First-principles data

Formula & Symmetry & Case & Functional & Vibrational contribution to the free energy at 300 K by SCPH with an interatomic potential corrected to the r2SCAN level [meV atom⁻¹] & Lattice vibrational entropy at T = 300 K (SCPH, ML force field corrected to r2SCAN) [J/(mol K)] & Dynamical stabilization temperature (SCPH, r2SCAN-corrected potential) [K] & Anharmonicity measure σ^A at 300 K without zero-point motion (SCPH, r2SCAN-corrected potential) \\
\hline
mercury tin fluoride HgSnF$_6$ & #148 & temperature: 300 & self-consistent phonons (a learned potential corrected by r2SCAN+rVV10, on DFT's structure as the potential relaxed it when warm) & -0.5 & 231.2 & 0.0 & 0.30 \\
LiIrSe2 & P-3m1 & temperature: 300 & self-consistent phonons (a learned potential corrected by r2SCAN+rVV10, on DFT's structure as the potential relaxed it when warm) & -10.0 & 120.0 & 0.0 & 0.18 \\